LiBaP (space group P63/mmc) by r²SCAN+rVV10 -> Li c-axis RMS displacement at 298 K 0.152 angstrom, r.m.s. amplitude of thermal vibration of Li transverse to the c-axis at T = 298 K 0.122 angstrom, Ba c-axis RMS displacement at 298 K 0.105 angstrom, r.m.s. amplitude of thermal vibration of Ba transverse to the c-axis at T = 298 K 0.107 angstrom, P c-axis RMS displacement at 298 K 0.116 angstrom, r.m.s. amplitude of thermal vibration of P transverse to the c-axis at T = 298 K 0.091 angstrom
tetragonal CrSnMoO₆ (space group P4₂nm, No. 102) by r²SCAN+U -> Cr c-axis RMS displacement at 298 K 0.050 angstrom, r.m.s. amplitude of thermal vibration of Cr transverse to the c-axis at T = 298 K 0.055 angstrom, Sn c-axis RMS displacement at 298 K 0.050 angstrom, r.m.s. amplitude of thermal vibration of Sn transverse to the c-axis at T = 298 K 0.056 angstrom, Mo c-axis RMS displacement at 298 K 0.048 angstrom, r.m.s. amplitude of thermal vibration of Mo transverse to the c-axis at T = 298 K 0.053 angstrom
monoclinic BaMnP₂O₇ (space group P2₁/c, No. 14) by r²SCAN+U -> root mean square displacement (RMSD) of P along the crystallographic a axis at 298 K 0.080 angstrom, rms displacement of P along the b axis at 298 K 0.077 angstrom, P c-axis RMS displacement at 298 K 0.084 angstrom, root mean square displacement (RMSD) of O along the crystallographic a axis at 298 K 0.113 angstrom, rms displacement of O along the b axis at 298 K 0.103 angstrom, O c-axis RMS displacement at 298 K 0.118 angstrom
MnVF4 (space group P21/c) by r²SCAN+U -> root mean square displacement (RMSD) of Mn along the crystallographic a axis at 298 K 0.091 angstrom, rms displacement of Mn along the b axis at 298 K 0.096 angstrom, Mn c-axis RMS displacement at 298 K 0.092 angstrom, root mean square displacement (RMSD) of V along the crystallographic a axis at 298 K 0.081 angstrom, rms displacement of V along the b axis at 298 K 0.084 angstrom, V c-axis RMS displacement at 298 K 0.081 angstrom
orthorhombic CsYCdSe₃ (space group Cmcm, No. 63) by r²SCAN+rVV10 -> root mean square displacement (RMSD) of Cd along the crystallographic a axis at 298 K 0.112 angstrom, rms displacement of Cd along the b axis at 298 K 0.143 angstrom, Cd c-axis RMS displacement at 298 K 0.103 angstrom, root mean square displacement (RMSD) of Se along the crystallographic a axis at 298 K 0.105 angstrom, rms displacement of Se along the b axis at 298 K 0.116 angstrom, Se c-axis RMS displacement at 298 K 0.105 angstrom
triclinic SrAg₂SnSeS₃ (space group P1, No. 1) by r²SCAN+rVV10 -> root mean square displacement (RMSD) of Ag along the crystallographic a axis at 298 K 0.162 angstrom, rms displacement of Ag along the b axis at 298 K 0.165 angstrom, Ag c-axis RMS displacement at 298 K 0.169 angstrom, root mean square displacement (RMSD) of Sr along the crystallographic a axis at 298 K 0.143 angstrom, rms displacement of Sr along the b axis at 298 K 0.142 angstrom, Sr c-axis RMS displacement at 298 K 0.130 angstrom
AgBiP2Se6 (space group R-3) by r²SCAN+rVV10 -> Ag c-axis RMS displacement at 298 K 0.331 angstrom, r.m.s. amplitude of thermal vibration of Ag transverse to the c-axis at T = 298 K 0.225 angstrom, Bi c-axis RMS displacement at 298 K 0.203 angstrom, r.m.s. amplitude of thermal vibration of Bi transverse to the c-axis at T = 298 K 0.119 angstrom, P c-axis RMS displacement at 298 K 0.178 angstrom, r.m.s. amplitude of thermal vibration of P transverse to the c-axis at T = 298 K 0.116 angstrom
hexagonal Ba₃(BO₃)P (space group P6₃/mmc, No. 194) by DFT-r2SCAN -> Ba c-axis RMS displacement at 298 K 0.114 angstrom, r.m.s. amplitude of thermal vibration of Ba transverse to the c-axis at T = 298 K 0.102 angstrom, B c-axis RMS displacement at 298 K 0.107 angstrom, r.m.s. amplitude of thermal vibration of B transverse to the c-axis at T = 298 K 0.077 angstrom, P c-axis RMS displacement at 298 K 0.104 angstrom, r.m.s. amplitude of thermal vibration of P transverse to the c-axis at T = 298 K 0.114 angstrom
tetragonal TiGeSb (space group P4/nmm, No. 129) by DFT-r2SCAN -> Ti c-axis RMS displacement at 298 K 0.062 angstrom, r.m.s. amplitude of thermal vibration of Ti transverse to the c-axis at T = 298 K 0.067 angstrom, Ge c-axis RMS displacement at 298 K 0.073 angstrom, r.m.s. amplitude of thermal vibration of Ge transverse to the c-axis at T = 298 K 0.071 angstrom, Sb c-axis RMS displacement at 298 K 0.080 angstrom, r.m.s. amplitude of thermal vibration of Sb transverse to the c-axis at T = 298 K 0.069 angstrom
rhombohedral K₃B₆O₁₀Br (space group R3m, No. 160) by DFT-r2SCAN -> K c-axis RMS displacement at 298 K 0.130 angstrom, r.m.s. amplitude of thermal vibration of K transverse to the c-axis at T = 298 K 0.119 angstrom, B c-axis RMS displacement at 298 K 0.092 angstrom, r.m.s. amplitude of thermal vibration of B transverse to the c-axis at T = 298 K 0.076 angstrom, O c-axis RMS displacement at 298 K 0.116 angstrom, r.m.s. amplitude of thermal vibration of O transverse to the c-axis at T = 298 K 0.086 angstrom
rhombohedral YAsO₃ (space group R3m, No. 160) by DFT-r2SCAN -> Y c-axis RMS displacement at 298 K 0.094 angstrom, r.m.s. amplitude of thermal vibration of Y transverse to the c-axis at T = 298 K 0.090 angstrom, As c-axis RMS displacement at 298 K 0.095 angstrom, r.m.s. amplitude of thermal vibration of As transverse to the c-axis at T = 298 K 0.111 angstrom, O c-axis RMS displacement at 298 K 0.117 angstrom, r.m.s. amplitude of thermal vibration of O transverse to the c-axis at T = 298 K 0.119 angstrom
orthorhombic BaZnCl₄ (space group Pbcn, No. 60) by r²SCAN+rVV10 -> root mean square displacement (RMSD) of Cl along the crystallographic a axis at 298 K 0.172 angstrom, rms displacement of Cl along the b axis at 298 K 0.154 angstrom, Cl c-axis RMS displacement at 298 K 0.170 angstrom
CaCd2Sb2 (space group P-3m1) by r²SCAN+rVV10 -> Ca c-axis RMS displacement at 298 K 0.122 angstrom, r.m.s. amplitude of thermal vibration of Ca transverse to the c-axis at T = 298 K 0.131 angstrom, Cd c-axis RMS displacement at 298 K 0.141 angstrom, r.m.s. amplitude of thermal vibration of Cd transverse to the c-axis at T = 298 K 0.129 angstrom, Sb c-axis RMS displacement at 298 K 0.117 angstrom, r.m.s. amplitude of thermal vibration of Sb transverse to the c-axis at T = 298 K 0.115 angstrom
orthorhombic Rb₂MnCrS₄ (space group Fddd, No. 70) by r²SCAN+rVV10 -> root mean square displacement (RMSD) of Rb along the crystallographic a axis at 298 K 0.179 angstrom, rms displacement of Rb along the b axis at 298 K 0.164 angstrom, Rb c-axis RMS displacement at 298 K 0.151 angstrom, root mean square displacement (RMSD) of Mn along the crystallographic a axis at 298 K 0.101 angstrom, rms displacement of Mn along the b axis at 298 K 0.139 angstrom, Mn c-axis RMS displacement at 298 K 0.163 angstrom
monoclinic CuMg(SeO₄)₂ (space group P2₁/c, No. 14) by DFT-r2SCAN -> root mean square displacement (RMSD) of Cu along the crystallographic a axis at 298 K 0.112 angstrom, rms displacement of Cu along the b axis at 298 K 0.090 angstrom, Cu c-axis RMS displacement at 298 K 0.077 angstrom, root mean square displacement (RMSD) of Mg along the crystallographic a axis at 298 K 0.087 angstrom, rms displacement of Mg along the b axis at 298 K 0.087 angstrom, Mg c-axis RMS displacement at 298 K 0.086 angstrom
orthorhombic SrGe₂O₅ (space group Cmce, No. 64) by DFT-r2SCAN -> root mean square displacement (RMSD) of Sr along the crystallographic a axis at 298 K 0.079 angstrom, rms displacement of Sr along the b axis at 298 K 0.085 angstrom, Sr c-axis RMS displacement at 298 K 0.107 angstrom, root mean square displacement (RMSD) of Ge along the crystallographic a axis at 298 K 0.058 angstrom, rms displacement of Ge along the b axis at 298 K 0.059 angstrom, Ge c-axis RMS displacement at 298 K 0.067 angstrom